Calculated properties

F6 Rb1 Sb1 Tl2 (P1, #1) by r2SCAN+rVV10 -> conventional cell volume (Z = 1) 198.5 Å³, volume per atom 19.85 Å³
Na2TaSbO6 (P21/c) by SevenNet-0 (machine-learned potential) -> conventional cell volume 238.7 Å³, number of formula units Z 2
Al1 Se1 (Pnnm, #58) by SevenNet-l3i5 (machine-learned potential) -> conventional cell volume (8 atoms) 215.1 Å³
Cl1 Zr1 (R-3m, #166) by r2SCAN+rVV10 -> conventional cell volume (hexagonal axes, Z = 6) 271.1 Å³
Au1 Ge4 La2 Zn3 (P-4m2, #115) by r2SCAN -> conventional cell volume (Z = 1) 200.6 Å³
Mg2W3O8 (P63mc) by HISS (remark: doubtful: the cells may differ in a second way, such as a distortion that only some of them made, so their differences needn't come from the stated change) -> conventional cell volume (26 atoms) 295.8 Å³
C32 Co8 Cu1 Li7 O32 (P-43m, #215) by r2SCAN -> conventional cell volume (Z = 1) 1384 Å³
Ba1 Ga2 Se4 (Cccm, #66) by r2SCAN+rVV10 -> conventional cell volume 801.6 Å³, number of atoms in the cell 28
Eu2IrPd3Si4 (C222) by PBE+U -> conventional cell volume 363.8 Å³, number of atoms in the cell 20, volume per atom 18.19 Å³
Ca8 O16 Zn2 Zr3 (C2/m, #12) by r2SCAN -> conventional cell volume (Z = 2) 795.2 Å³, volume per atom 13.71 Å³
Ba1 Ca1 Se1 Te1 (Cm, #8) by r2SCAN -> conventional cell volume 1109 Å³, number of formula units Z 8, volume per atom 34.64 Å³
Ga1 In1 O3 (Cmc21, #36) by r2SCAN+D3(BJ)-ATM -> conventional cell volume 247.7 Å³, number of atoms in the cell 20, volume per atom 12.39 Å³
Ag1 Cd15 O8 Te8 (C2, #5) by r2SCAN -> conventional cell volume 1517 Å³, number of atoms in the cell 64
TlC2N3 (Imm2) by r2SCAN+rVV10 -> conventional cell volume 206.9 Å³, number of formula units Z 2
Sr2SeTe (P4/nmm) by SCAN -> conventional cell volume 317.8 Å³, number of atoms in the cell 8, volume per atom 39.73 Å³
Br2 Ca1 I2 Na2 (C2/m, #12) by r2SCAN+rVV10 -> conventional cell volume 459.1 Å³, number of atoms in the cell 14
Lu1 Rh1 Sn1 (P-62m, #189) by r2SCAN -> conventional cell volume (Z = 3) 180.1 Å³, volume per atom 20.01 Å³
Lu6O3N2 (C2/m) by PBEsol -> conventional cell volume (Z = 2) 307.2 Å³
Co2 Fe3 Ni1 (P2/m, #10) by PBEsol -> conventional cell volume (6 atoms) 65.48 Å³
Li2BaSiSTe3 (Cm) by PET-OMat-S (machine-learned potential) -> conventional cell volume 481.0 Å³, number of atoms in the cell 16
O2 S1 Yb2 (P-3m1, #164) by HSE06 -> conventional cell volume 76.29 Å³, number of atoms in the cell 5, volume per atom 15.26 Å³
Rb2PdAs2 (Cmcm) by rev-vdW-DF2 -> conventional cell volume (20 atoms) 612.6 Å³
Au1 Ga1 Zr1 (P63mc, #186) by r2SCAN+SOC -> conventional cell volume (Z = 2) 111.0 Å³
As3 In4 Sb1 Sn4 (P-43m, #215) by PET-OMAD-S (machine-learned potential) -> conventional cell volume 344.0 Å³, number of formula units Z 1